Calculated properties

When Ca$_{3}$Zn$_{2}$Ga$_{2}$ in Immm, orthorhombic is calculated with r2SCAN meta-GGA, the mass per unit volume is 3.88 g/cc, the energy relative to the most stable decomposition products is 17 meV per atom, the cohesive energy (E$_{coh}$) is 2.55 eV per atom and the DOS(E$_{F}$) is 0.51 per eV per atom.

When γ-TiAl (at 15 GPa) is calculated with r2SCAN meta-GGA, the electron-phonon resistivity at 300 K is 14.0 μΩ cm. As measured, TiAl (phase not stated) at ambient pressure has a resistivity of 48.5 μΩ cm (fused sample).

When ordered CdAl$_{1.5}$Ga$_{0.5}$Se$_{4}$ in C2, monoclinic is calculated with r2SCAN meta-GGA, the E$_{form}$ is -0.92 eV per atom.

When YFe$_{2}$H$_{4}$ in I4$_{1}$/a, tetragonal is calculated with r2SCAN meta-GGA, the E$_{form}$ is -0.22 eV per atom.

When Ba9P4Br6 in C2/m is calculated with r2SCAN meta-GGA, the net magnetic moment μ is 0.00 μ_B/atom.

When Li$_{3}$BiO$_{4}$ in P4$_{2}$/mnm, tetragonal is calculated with r2SCANh, the net magnetic moment μ is 0.00 μ_B/atom.

When CeZrAs$_{4}$ in Pmn2$_{1}$, orthorhombic is calculated with r2SCAN meta-GGA, the computed E$_{g}$ is 0.00 eV.

We ran HSE06 hybrid DFT on RbHg$_{2}$TaF$_{8}$ in P-31c, trigonal and found that its atomic volume is 24.1 Å^3/atom.